First-principles data

At the r2SCAN meta-GGA level, tetragonal Zr2TaRu5Si2 (No. 127) shows a CIE L* of 77, an a* value of 0.00, a CIE b* of -2 and a C* value in CIELAB color space of 2. According to r2SCAN+rVV10, rhombohedral RbSmSe2 (No. 166) has an rms atomic displacement of rubidium per Cartesian direction at 0 K of 0.051 Å, an rms atomic displacement of samarium per Cartesian direction at 0 K of 0.036 Å and an rms atomic displacement of selenium per Cartesian direction at 0 K of 0.044 Å. At the r2SCAN+rVV10 with HSE06 band edges level, N_S in rhombohedral InS (No. 160) (crystallographic site 3a located at 0, 0, 0.29) shows an E(0/−) - E_VBM of 0.70 eV and an E_CBM - E(0/−) of 0.96 eV. At the r2SCAN meta-GGA level, Na4Ag3Cl8 (C2/m) (remark: has imaginary modes; may be too low, without LO-TO splitting) shows a phonon cut-off frequency ν_max of 258 cm⁻¹. According to r2SCAN meta-GGA, cubic LiMg2Tl (No. 225) has a CIE L* of 89, an a* value of -2, a CIE b* of -3 and a C* value in CIELAB color space of 4. At the r2SCAN meta-GGA level, monoclinic Al2(HPO3)3·4H2O (No. 4) shows a calculated band gap of 6.7 eV. According to r2SCAN meta-GGA, orthorhombic Gd2MgCo2 (No. 65) has a B_0 of 54 GPa. At the r2SCAN meta-GGA level, LuInW2O8 (P-3m1) (remark: doubtful) shows a direction-averaged hole mass m_h (harmonic mean) of 2.046 m_e. At the r2SCAN meta-GGA level, the (B_Ga + Li_Ga) complex in GaN shows an E(0/−) - E_VBM of 0.23 eV and an E(−/2−) - E_VBM of 0.88 eV. According to r2SCAN meta-GGA, tetragonal LaIn(AsO4)2 (No. 82) (remark: signs depend on the cell's orientation) has a piezoelectric strain constant d14 of -6.6 pC/N, a piezoelectric strain constant d15 of 43.8 pC/N, a piezoelectric strain constant d31 of 13.2 pC/N and a piezoelectric strain constant d36 of -5.9 pC/N. At the r2SCAN+rVV10 level, orthorhombic LaAs2 (No. 64) shows a CIE L* of 70, an a* value of 2, a CIE b* of 9 and a C* value in CIELAB color space of 9. According to HSE06 hybrid DFT, V_Si in Si (remark: the host may rearrange around v_Si(-2); shallow levels aren't counted) has a lowest charge at which the defect is stable of -2 e. According to r2SCAN+rVV10, monoclinic K3GeTe3 (No. 15) has a mean energy of the filled tellurium 5s states measured from the valence band edge of -9.94 eV, a Te 5p orbital occupancy per atom of 4.8 and a mean energy of the filled tellurium 5p states measured from the valence band edge of -1.26 eV. According to r2SCAN meta-GGA, tetragonal NpPd5Al2 (No. 139) (remark: not the ground state) has a formation energy of -0.8 eV/atom. At the r2SCAN meta-GGA level, tetragonal TaCo2Cu (No. 139) shows a magnetic moment per atom of 0.0 μ_B/atom. According to r2SCAN+U, rhombohedral CrMoF6 (No. 148) has a shear modulus of elasticity of 31 GPa and a tensile modulus of 70 GPa.